Formula & Space group & System & Theory & Remark & Result & experimental value \\
\hline
zircon (ZrSiO$_4$) & - & - & Boltzmann equation in r²SCAN & - & relative coherence contribution to the lattice thermal conductivity at 300 K (BTE, r2SCAN) 1.68 %; κ$_L$,max/κ$_L$,min at 300 K (r2SCAN, BTE) 1.19; 300 K lattice thermal conductivity (LTC) in the lowest-κ direction from r2SCAN Boltzmann transport calculations 20.21 W m⁻¹ K⁻¹; average relative linewidth ⟨Γ/ω⟩ at 300 K from the r2SCAN phonon Boltzmann equation 0.89 %; average lattice thermal conductivity at 300 K (r2SCAN) 21.52 W m⁻¹ K⁻¹ & thermal conductivity 5.02 W/(m K) (zircon, ceramic, 298 K) \\
K3U2PuS6 & C2/m & - & r²SCAN+rVV10 & - & ΔE$_{hull}$ 0.0 meV/atom; E$_{coh}$ 4.93 eV per atom; ρ$_{calc}$ 5.30 g/cm^3; SOC-corrected formation energy -1.828 eV per atom & - \\
tetragonal Ti$_4$In$_5$Al & P4/m & - & r²SCAN & - & mean Bader effective charge Q$_B$ of Ti 0.90 e; mean Bader effective charge Q$_B$ of In -0.70 e; mean Bader effective charge Q$_B$ of Al -0.06 e & - \\
NiP3 & Im-3 & - & r²SCAN & - & ε$_2$ at 3 eV excluding the intraband (Drude) term 20; ε$_2$ at 5 eV excluding the intraband (Drude) term 12 & - \\
tetragonal Hf$_4$TaW$_3$Si$_4$ & I$\bar{4}$2m & under biaxial strain of -2.25% in the (001) plane, other dimensions fixed & GGA-PBEsol & - & lowest zone-center optical phonon frequency (negative if imaginary) -34.11 cm⁻¹ & - \\
HfTiNi2Ge4 & P4mm & - & r²SCAN & - & Ge 4s orbital occupancy per atom 1.4; occupied Ge 4s band centre relative to E$_F$ -9.03 eV; Ge 4p orbital occupancy per atom 2.9; occupied Ge 4p band centre relative to E$_F$ -3.64 eV & - \\
Sr5(PO4)3F & P63/m & - & r²SCAN & - & highest LO frequency of the IR-active modes 1106 cm⁻¹ & - \\
Ca7NbSi2N9 & P21/m & - & r²SCAN & without LO-TO splitting & highest-frequency Γ mode without LO–TO splitting 899 cm⁻¹ & - \\
orthorhombic YMg$_2$Zn & Cmcm & - & r²SCAN & - & ε$_2$ at 3 eV excluding the intraband (Drude) term 5.1; ε$_2$ at 5 eV excluding the intraband (Drude) term 6.0 & - \\
monoclinic MnGa$_6$ & P2$_1$/m & - & r²SCAN & - & Fermi-level density of states 0.38 per eV per atom & - \\
trigonal MgZnW$_2$N$_4$ & P$\bar{3}$m1 & - & r²SCAN shifted to the HSE06 gap & - & refractive index for 589 nm light polarised normal to the c axis 3.67; refractive index for 589 nm light polarised parallel to the c-axis 2.92 & - \\
cubic TiFe$_2$Co & F$\bar{4}$3m & - & r²SCAN & - & dip position in the reflection spectrum 410 nm; reflectivity at the dip 51 % & - \\
I-copper tungsten sulfide & - & point defect W$_{\mathrm{S}}$, under the most favorable growth conditions for the defect & r²SCAN+rVV10 with HSE06 band edges & further charges may be stable & formation energy in the +2 charge state with the Fermi level at the valence band maximum 5.89 eV; formation energy in the +1 charge state with the Fermi level at the valence band maximum 6.49 eV; formation energy in the 0 charge state with the Fermi level at the valence band maximum 7.57 eV; formation energy in the -1 charge state with the Fermi level at the valence band maximum 9.30 eV & - \\
orthorhombic Hf$_3$AgC & Cmcm & - & r²SCAN & - & Fermi-level density of states 0.50 per eV per atom & - \\
tetragonal TaCo & P4/nmm & - & WC & - & total magnetic moment per atom 0.4 μB/atom & - \\
monoclinic Mg$_6$Ga$_5$ & C2/m & - & r²SCAN & - & ε$_2$ at 0.5 eV excluding the intraband (Drude) term 134; ε$_2$ at 0.75 eV excluding the intraband (Drude) term 92; ε$_2$ at 1 eV excluding the intraband (Drude) term 65; ε$_2$ at 1.25 eV excluding the intraband (Drude) term 51; ε$_2$ at 1.5 eV excluding the intraband (Drude) term 42; ε$_2$ at 2 eV excluding the intraband (Drude) term 26 & - \\
rhombohedral AlW(PO$_4$)$_3$ & R$\bar{3}$ & - & r²SCAN & - & total magnetic moment per atom 0.0 μB/atom & - \\
tetragonal NiPtAl$_2$ & P4/mmm & +4.5% shear deformation between [100] and [001] & LDA (VWN) & - & density of electronic states g(E) within roughly 0.2 eV on either side of the Fermi level 0.413 states/eV per atom; mean Fermi speed 6.641 10⁵ m/s & - \\
hexagonal K$_2$TiTaS$_4$ & P6$_3$/mmc & double counting: fixed, bands: pbesol, kelvin: 600 & PBEsol+DMFT at 600 K with a fixed double counting & - & minimum of the magnetic-ion character at the VBM and at the CBM (DMFT, 0 if gapless or if the gap is set by a wide band) 0.00 % & - \\
Au3Te6BrCl2 & P1 & - & rVV10 & - & polycrystalline transverse sound velocity 1.227 km s⁻¹; θ$_D$^el 132.4 K & - \\
ZnInMoF6 & P312 & - & r²SCAN+U & - & modulus of rigidity 11.3 GPa; Young's modulus of elasticity 30.9 GPa; ν 0.36; ρ$_{calc}$ 4.20 g/cm^3; bulk modulus 34.0 GPa; universal anisotropy index A^U 0.82 & - \\
monoclinic CoPtO$_4$ & P2$_1$/c & - & r²SCAN+U & - & logarithmic volume derivative of the magnetic moment 3.50; bulk modulus 189 GPa & - \\
hexagonal barium monoaluminate & P6$_3$ & point defect Ti$_{\mathrm{Al}}$, 6c site at fractional coordinates (0.15, 0.33, 0.7), growth optimized for forming this defect & r²SCAN with HSE06 band edges & - & formation energy in the +1 charge state with the Fermi level at the valence band maximum -3.49 eV; formation energy in the -1 charge state with the Fermi level at the valence band maximum 7.21 eV & - \\
triclinic AgMn(IO$_3$)$_4$ & P$\bar{1}$ & - & r²SCAN + SOC & - & magnetocrystalline anisotropy coefficient 0.53 MJ/m³; magnetocrystalline energy 0.85 meV per magnetic atom & - \\